First-principles data

When BaGa3Si (I4mm) is calculated with SCAN, the unit-cell volume (Z = 2) is 217.9 Å³.

We ran r²SCAN+U+rVV10 on RbCuScBr6 (P1) and found that its unit-cell volume (9 atoms) is 282.9 Å³ and its volume per atom is 31.43 Å³.

We ran DFT-r2SCAN on tetragonal CsTcO4 and found that its unit-cell volume is 508.2 Å³ and its number of atoms in the cell is 24.

We ran DFT-r2SCAN on MnRuRh2GaSi (P3m1) and found that its unit-cell volume is 79.26 Å³ and its number of formula units Z is 1.

We ran DFT-r2SCAN on Ti5Pt6Cu (Immm) and found that its unit-cell volume (24 atoms) is 360.2 Å³.

We ran DFT-r2SCAN on MgLu2S3 (P-3m1) and found that its unit-cell volume (Z = 1) is 113.4 Å³ and its volume per atom is 18.90 Å³.

When PdFe8 (I4/mmm) is calculated with r²SCAN+rVV10, the unit-cell volume (18 atoms) is 217.2 Å³.

When Cd3SbBr3 (Pm) is calculated with DFT-r2SCAN, the unit-cell volume is 255.1 Å³ and the number of formula units Z is 1.

We ran DFT-r2SCAN on AgAl3As2Te2 (P-4m2) and found that its unit-cell volume is 212.7 Å³ and its number of atoms in the cell is 8.

When SrZn2AlGe (Fmm2) is calculated with DFT-r2SCAN, the unit-cell volume is 406.9 Å³ and the number of formula units Z is 4.

When Pt2RhAl (P4/mmm) is calculated with r²SCAN+rVV10, the unit-cell volume (Z = 1) is 56.93 Å³.

We ran TM on Heusler FeCo2In (Fm-3m) and found that its unit-cell volume is 205.5 Å³ and its number of atoms in the cell is 16.

We ran DFT (LDA) on MgCdZn2S4 (P-42m) and found that its unit-cell volume is 165.4 Å³ and its number of formula units Z is 1.

When Zr4CdGa (I422) is calculated with DFT-HSE06, the unit-cell volume is 257.4 Å³ and the number of formula units Z is 2.

We ran PET-OMat-S (machine-learned potential) on zinc-blende GaP (F-43m) and found that its unit-cell volume (Z = 4) is 166.9 Å³.

When Sr2MgZn (Cmmm) is calculated with DFT-HSE06, the unit-cell volume is 270.5 Å³ and the number of formula units Z is 2.

We ran DFT-r2SCAN on AcCdInO4 (Pnma) and found that its unit-cell volume (28 atoms) is 480.8 Å³.

When zinc-blende GaAs (F-43m) is calculated with DFT-PBEsol, the unit-cell volume (Z = 4) is 181.3 Å³.

When Pt5Cu4 (I4/mmm) is calculated with r²SCAN+D3(BJ)-ATM, the unit-cell volume (18 atoms) is 246.5 Å³.

When CsCaSb (P63/mmc) is calculated with DFT-PBE, the unit-cell volume is 286.1 Å³ and the number of formula units Z is 2.

We ran DFT-HSE06 on NaBeAs (P63/mmc) and found that its unit-cell volume is 112.4 Å³ and its number of formula units Z is 2.

When Ag3Ga2AlSeS5 (P1) is calculated with PET-OMat-S (machine-learned potential), the unit-cell volume is 540.4 Å³ and the number of atoms in the cell is 24.

We ran r²SCAN+rVV10 on ZnRuF7 (Cmmm) and found that its unit-cell volume is 220.9 Å³ and its number of formula units Z is 2.

When RhO2 (R-3m) is calculated with r²SCAN+D3(BJ), the unit-cell volume (hexagonal axes, 9 atoms) is 102.9 Å³.